First-principles data

At the r²SCAN+rVV10 level, Bi1 Y3 in P42/n shows a D(EF) with spin-orbit interaction of 0.75 per eV per atom.
At the r²SCAN level, Mg5Pt in Pmma shows a D(EF) with spin-orbit interaction of 0.45 per eV per atom and a cohesive energy Ec including the spin-orbit interaction of 2.61 eV per atom.
According to r²SCAN, Ti4Nb3Bi in P4/mmm has a D(EF) with spin-orbit interaction of 0.74 per eV per atom.
According to r²SCAN, N4 Sc3 Ta1 in Cmmm has a D(EF) with spin-orbit interaction of 0.21 per eV per atom and a cohesive energy Ec including the spin-orbit interaction of 6.83 eV per atom.